{"formula": "tetragonal Ba2Ca2P2S", "sg": "I4/mmm, no. 139", "xc": "HSE06 + SOC", "intrinsic S at T = 600 K (DOS scattering model) [uV/K]": -860, "intrinsic S at T = 900 K (DOS scattering model) [uV/K]": -590}
{"formula": "CuScTiS4", "sg": "Imma", "xc": "r2SCAN + SOC", "remark": "The undoped crystal's own electrons and holes change the coefficient by 10 μV/K or more up to 10²⁰ per cm³ at 300 K, up to 10²⁰ at 600 K and up to 10²⁰ at 900 K, and the second set's often at heavier doping and lower temperature too. Those values hang on the overlap, and on giving electrons and holes the same relaxation time. r2SCAN can close a real gap. HSE06 gives these bands a gap of 0.34 eV", "intrinsic S at T = 300 K (DOS scattering model) [uV/K]": 8, "intrinsic S at T = 600 K (DOS scattering model) [uV/K]": 13, "intrinsic S at T = 900 K (DOS scattering model) [uV/K]": 21}
{"formula": "hexagonal tungsten diselenide (WSe2)", "sg": "P-6m2, no. 187", "xc": "r2SCAN + SOC", "remark": "The undoped crystal's own electrons and holes change the coefficient by 10 μV/K or more up to 10¹⁸ per cm³ at 900 K, and the second set's often at heavier doping and lower temperature too. Those values hang on the gap, and on giving electrons and holes the same relaxation time. r2SCAN usually makes a gap too narrow. HSE06 gives these bands a gap of 1.46 eV", "intrinsic S at T = 600 K (DOS scattering model) [uV/K]": 87, "intrinsic S at T = 900 K (DOS scattering model) [uV/K]": 120}
{"formula": "cubic barium disilicide (BaSi2)", "sg": "P4_332, no. 212", "xc": "r2SCAN + SOC", "remark": "The undoped crystal's own electrons and holes change the coefficient by 10 μV/K or more up to 10¹⁸ per cm³ at 300 K, up to 10²⁰ at 600 K and up to 10²⁰ at 900 K, and the second set's often at heavier doping and lower temperature too. Those values hang on the gap, and on giving electrons and holes the same relaxation time. r2SCAN usually makes a gap too narrow. HSE06 gives these bands a gap of 0.36 eV", "intrinsic S at T = 300 K (DOS scattering model) [uV/K]": 305, "intrinsic S at T = 600 K (DOS scattering model) [uV/K]": 184, "intrinsic S at T = 900 K (DOS scattering model) [uV/K]": 150}
{"formula": "monoclinic KSe3", "sg": "C2, no. 5", "xc": "r2SCAN + SOC", "remark": "The undoped crystal's own electrons and holes change the coefficient by 10 μV/K or more up to 10¹⁸ per cm³ at 600 K and up to 10¹⁹ at 900 K, and the second set's often at heavier doping and lower temperature too. Those values, of which some even have their sign reversed, hang on the gap, and on giving electrons and holes the same relaxation time. r2SCAN usually makes a gap too narrow. HSE06 gives these bands a gap of 1.12 eV", "intrinsic S at T = 300 K (DOS scattering model) [uV/K]": -286, "intrinsic S at T = 900 K (DOS scattering model) [uV/K]": 33}
{"formula": "Sr2CaTe3", "sg": "P-3m1", "xc": "r2SCAN + SOC", "intrinsic S at T = 900 K (DOS scattering model) [uV/K]": -187}
{"formula": "orthorhombic BaAg2ZrS4", "sg": "I222, no. 23", "xc": "HSE06 + SOC", "intrinsic S at T = 900 K (DOS scattering model) [uV/K]": 825}
{"formula": "beta-potassium bismuth sulfide", "xc": "r2SCAN + SOC", "remark": "The undoped crystal's own electrons and holes change the coefficient by 10 μV/K or more up to 10¹⁸ per cm³ at 900 K, and the second set's often at heavier doping and lower temperature too. Those values hang on the gap, and on giving electrons and holes the same relaxation time. r2SCAN usually makes a gap too narrow. HSE06 gives these bands a gap of 1.54 eV", "intrinsic S at T = 900 K (DOS scattering model) [uV/K]": -639}
{"formula": "tetragonal BaCd2Ge2", "sg": "I4/mmm, no. 139", "xc": "r2SCAN + SOC", "remark": "The undoped crystal's own electrons and holes change the coefficient by 10 μV/K or more up to 10²¹ per cm³ at 300 K, up to 10²¹ at 600 K and up to 10²¹ at 900 K, and the second set's often at heavier doping and lower temperature too. Those values, of which some even have their sign reversed, hang on the overlap, and on giving electrons and holes the same relaxation time. r2SCAN can close a real gap", "intrinsic S at T = 300 K (DOS scattering model) [uV/K]": 14, "intrinsic S at T = 600 K (DOS scattering model) [uV/K]": 24, "intrinsic S at T = 900 K (DOS scattering model) [uV/K]": 26}
{"formula": "trigonal WMo2Te6", "sg": "P3m1, no. 156", "xc": "r2SCAN + SOC", "remark": "The undoped crystal's own electrons and holes change the coefficient by 10 μV/K or more up to 10¹⁸ per cm³ at 600 K and up to 10¹⁹ at 900 K, and the second set's often at heavier doping and lower temperature too. Those values hang on the gap, and on giving electrons and holes the same relaxation time. r2SCAN usually makes a gap too narrow. HSE06 gives these bands a gap of 0.87 eV", "intrinsic S at T = 600 K (DOS scattering model) [uV/K]": 525, "intrinsic S at T = 900 K (DOS scattering model) [uV/K]": 344}
{"formula": "rhombohedral Bi2TeSe2", "sg": "R3m, no. 160", "xc": "r2SCAN + SOC", "remark": "The undoped crystal's own electrons and holes change the coefficient by 10 μV/K or more up to 10¹⁸ per cm³ at 300 K, up to 10¹⁹ at 600 K and up to 10²⁰ at 900 K, and the second set's often at heavier doping and lower temperature too. Those values, of which some even have their sign reversed, hang on the gap, and on giving electrons and holes the same relaxation time. r2SCAN usually makes a gap too narrow. HSE06 gives these bands a gap of 0.05 eV", "intrinsic S at T = 300 K (DOS scattering model) [uV/K]": -130, "intrinsic S at T = 600 K (DOS scattering model) [uV/K]": -98, "intrinsic S at T = 900 K (DOS scattering model) [uV/K]": -79}
{"formula": "hexagonal SmMgTl", "sg": "P-62m, no. 189", "xc": "HSE06", "intrinsic S at T = 300 K (DOS scattering model) [uV/K]": 11, "intrinsic S at T = 600 K (DOS scattering model) [uV/K]": 15, "intrinsic S at T = 900 K (DOS scattering model) [uV/K]": 15}
{"formula": "monoclinic Sb2OTe2", "sg": "C2/m, no. 12", "xc": "r2SCAN + SOC", "remark": "The undoped crystal's own electrons and holes change the coefficient by 10 μV/K or more up to 10¹⁹ per cm³ at 300 K, up to 10²⁰ at 600 K and up to 10²⁰ at 900 K, and the second set's often at heavier doping and lower temperature too. Those values, of which some even have their sign reversed, hang on the gap, and on giving electrons and holes the same relaxation time. r2SCAN usually makes a gap too narrow. HSE06 gives these bands a gap of 0.35 eV", "intrinsic S at T = 300 K (DOS scattering model) [uV/K]": -218, "intrinsic S at T = 600 K (DOS scattering model) [uV/K]": -206, "intrinsic S at T = 900 K (DOS scattering model) [uV/K]": -196}
{"formula": "SrPtGe", "sg": "P213", "xc": "r2SCAN + SOC", "remark": "The undoped crystal's own electrons and holes change the coefficient by 10 μV/K or more up to 10²¹ per cm³ at 300 K, up to 10²¹ at 600 K and up to 10²¹ at 900 K, and the second set's often at heavier doping and lower temperature too. Those values hang on the overlap, and on giving electrons and holes the same relaxation time. HSE06 gives these bands no gap", "intrinsic S at T = 300 K (DOS scattering model) [uV/K]": 0, "intrinsic S at T = 600 K (DOS scattering model) [uV/K]": 1, "intrinsic S at T = 900 K (DOS scattering model) [uV/K]": 3}
{"formula": "trigonal MgZn2As2", "sg": "P-3m1, no. 164", "xc": "r2SCAN + SOC", "remark": "The undoped crystal's own electrons and holes change the coefficient by 10 μV/K or more up to 10¹⁹ per cm³ at 600 K and up to 10²⁰ at 900 K, and the second set's often at heavier doping and lower temperature too. Those values, of which some even have their sign reversed, hang on the gap, and on giving electrons and holes the same relaxation time. r2SCAN usually makes a gap too narrow. HSE06 gives these bands a gap of 0.58 eV", "intrinsic S at T = 300 K (DOS scattering model) [uV/K]": -449, "intrinsic S at T = 600 K (DOS scattering model) [uV/K]": -318, "intrinsic S at T = 900 K (DOS scattering model) [uV/K]": -243}
{"formula": "monoclinic SrCuSbTe3", "sg": "P2_1/m, no. 11", "xc": "r2SCAN + SOC", "remark": "The undoped crystal's own electrons and holes change the coefficient by 10 μV/K or more up to 10¹⁹ per cm³ at 600 K and up to 10²⁰ at 900 K, and the second set's often at heavier doping and lower temperature too. Those values, of which some even have their sign reversed, hang on the gap, and on giving electrons and holes the same relaxation time. r2SCAN usually makes a gap too narrow. HSE06 gives these bands a gap of 0.89 eV", "intrinsic S at T = 300 K (DOS scattering model) [uV/K]": -716, "intrinsic S at T = 600 K (DOS scattering model) [uV/K]": -336, "intrinsic S at T = 900 K (DOS scattering model) [uV/K]": -199}